Computed values

Compound  Symmetry  System  Theory  Result
La1 Pd2 Si2 (101) surface  I4/mmm  terminated by half a layer of La, with Pd beneath  r²SCAN  shift of the outer La atoms toward the vacuum, relative to the slab midplane -0.23 angstrom
Al4 Fe1 Ge2 Y2 (001) surface  I4/mmm  Y-terminated, with Ge beneath  r²SCAN  shift of the outer Y atoms toward the vacuum, relative to the slab midplane -0.14 angstrom
Ca1 Mn2 P2 (001) surface  I4/mmm  terminated by half a layer of Ca, with P beneath  r²SCAN  shift of the outer Ca atoms toward the vacuum, relative to the slab midplane -0.58 angstrom
In3 Ir1 Pt1 Ti3 (0001) surface  P-6  terminated by half a layer of Ti, with IrPtIn3 beneath  r²SCAN  shift of the outer Ti atoms toward the vacuum, relative to the slab midplane -0.32 angstrom